Simulation summary

crystal, symmetry, system, functional, remark, density of states within about 0.2 eV of the Fermi level [states/eV per atom]
tetragonal MgSc2Au2 (100) surface, P4/mbm, 19.1-Å-thick slab, r2SCAN+D3(BJ), "doubtful: the cells may differ in a second way, such as a distortion that only some of them made, so their differences needn't come from the stated change", 0.679